r2SCAN predicts that LaAl12O19 in P63mc has a formation enthalpy of -3.26 eV/atom. SevenNet-0 (machine-learned potential) gives Mn2IrN in #187 a formation enthalpy of -0.15 eV/atom. r2SCAN predicts that TiTaCN in #12 (remark: doubtful) has a formation enthalpy of -1.26 eV/atom. rMS-RPBEl predicts that AuAgF6 in P312 has a formation enthalpy of -0.90 eV/atom. r2SCAN+rVV10 gives Ti8O13 in #148 a formation enthalpy of -3.23 eV/atom. HSE06 gives HPN2 in #19 (remark: doubtful: it includes the strain energy of another functional's geometry) a formation enthalpy of -0.43 eV/atom. r2SCAN gives Pd4CuAg3 in #139 a formation enthalpy of -0.05 eV/atom. r2SCAN gives Sr2Pd6InP in #59 a formation enthalpy of -0.69 eV/atom. r2SCAN gives LiSiB in #186 a formation enthalpy of -0.11 eV/atom. r2SCAN gives Ni3AuSb8 in #148 a formation enthalpy of -0.14 eV/atom. SevenNet-l3i5 (machine-learned potential) predicts that TaW2MoCo2 in Fmm2 has a formation enthalpy of -0.21 eV/atom. r2SCAN gives Zr3TaPd12 in #123 a formation enthalpy of -0.68 eV/atom.